Computed values

At the hybrid DFT (HSE06) level, tetragonal mercury(II) molybdate (#88) shows a conventional cell volume of 314.2 Å³, a number of formula units Z of 4 and a volume per atom of 13.09 Å³.

At the DFT (r2SCAN) level, tetragonal Co4CsP3 (#99) shows a unit cell volume of 393.1 Å³ and a number of formula units Z of 3.

At the r2SCAN+rVV10 level, orthorhombic Sc3KO5 (#63) shows a cell volume (36 atoms) of 450.0 Å³.

At the DFT (PBEsol) level, rhombohedral In3Se (#166) shows a unit cell volume (hexagonal axes) of 310.9 Å³ and a number of formula units Z of 3.

According to PET-OMat-S (machine-learned potential), rhombohedral SnCdPb2S4 (#160) has a volume of the conventional unit cell (hexagonal axes) of 597.9 Å³, a number of atoms in the cell of 24 and a volume per atom of 24.91 Å³.

According to DFT (PBEsol), tetragonal GaNi2Zn (#123) has a unit cell volume of 46.66 Å³ and a number of atoms in the cell of 4.

According to DFT (PBEsol), beta-CuCNS (#186) has a unit cell volume of 133.2 Å³ and a number of atoms in the cell of 8.

According to hybrid DFT (HSE06), orthorhombic aluminium niobate (#65) has a volume of the unit cell (Z = 2) of 122.9 Å³.

According to DFT (r2SCAN), orthorhombic NbZr5C2As2 (#38) has a volume of the conventional unit cell (20 atoms) of 337.1 Å³ and a volume per atom of 16.85 Å³.

At the mBEEF level, YAlB2O6 (R-3) shows a conventional cell volume (hexagonal axes) of 293.4 Å³ and a number of formula units Z of 3.

At the DFT (PBEsol) level, triclinic OsZr4 (#2) shows a cell volume V of 100.2 Å³ and a number of atoms in the cell of 5.

According to DFT (r2SCAN), orthorhombic Np2ClF5 (#71) has a volume of the conventional unit cell of 268.3 Å³ and a number of formula units Z of 2.

At the DFT (r2SCAN) level, tetragonal Zn4CuNi3 (#123) shows a cell volume V of 94.40 Å³ and a number of formula units Z of 1.

At the DFT (PBE) level, hexagonal InNi3CaLi (#186) shows a cell volume V (12 atoms) of 196.6 Å³.

At the DFT (PBEsol) level, orthorhombic lanthanum diselenide (#71) shows a cell volume V (Z = 4) of 339.5 Å³.

According to PET-OMat-S (machine-learned potential), cubic Ga6Mo (#225) has a volume of the unit cell of 481.5 Å³ and a number of formula units Z of 4.

According to PET-MAD-S 1.6 (machine-learned potential), CaTi2O5 (Pmmn) has a cell volume of 201.9 Å³ and a number of formula units Z of 2.

At the DFT (r2SCAN) level, tetragonal CdCaTl2F6 (#123) shows a cell volume of 173.4 Å³ and a number of atoms in the cell of 10.

According to r2SCAN+rVV10, orthorhombic Tl2KI3 (#71) has a unit cell volume of 508.7 Å³ and a number of formula units Z of 2.

At the r2SCAN+rVV10 level, monoclinic Cs18O4Te3 (#11) shows a unit-cell volume of 2464 Å³ and a number of formula units Z of 2.

According to PET-OMat-S (machine-learned potential), tetragonal Au6NiPd (#139) has a volume of the unit cell of 267.3 Å³ and a number of formula units Z of 2.

At the DFT (r2SCAN) level, triclinic SnGe2S2O4 (#1) shows a unit-cell volume of 160.8 Å³ and a number of formula units Z of 1.

According to DFT (PBE), Ba2TiTaO6 (P4/mmm) has a cell volume V (Z = 1) of 135.6 Å³.

At the DFT-LDA level, rhombohedral IGZO (#160) shows a cell volume (hexagonal axes) of 241.1 Å³, a number of atoms in the cell of 21 and a volume per atom of 11.48 Å³.

According to DFT (r2SCAN), tetragonal Pd2PtHf (#123) has a unit cell volume of 63.49 Å³, a number of atoms in the cell of 4 and a volume per atom of 15.87 Å³.

At the MS2 level, trigonal Cu2Au (#164) shows a conventional cell volume of 41.07 Å³ and a number of atoms in the cell of 3.

At the hybrid DFT (HSE06) level, monoclinic Al2In6Sb5As3 (#8) shows a volume of the unit cell of 990.2 Å³ and a number of formula units Z of 2.

At the DFT (r2SCAN) level, rhombohedral calcium cyanamide (#166) shows a cell volume V (hexagonal axes, Z = 3) of 174.3 Å³.

At the r2SCAN+rVV10 level, LiBSe2 (I-42d) shows a conventional cell volume (Z = 4) of 281.0 Å³ and a volume per atom of 17.56 Å³.

According to PBE0, CaSnO3 (Pnma) has a unit cell volume (Z = 4) of 246.4 Å³.

At the MS2 level, tetragonal InCsCl3 (#87) shows a volume of the conventional unit cell (Z = 20) of 3236 Å³ and a volume per atom of 32.36 Å³.

At the SevenNet-0+D3(BJ) (machine-learned potential) level, half-Heusler NiScSb (#216) shows a unit cell volume (12 atoms) of 220.0 Å³.